Ta₄AlC₃ MAX phase was studied in r²SCAN, where its cohesive energy E_coh equals 7.94 eV atom⁻¹.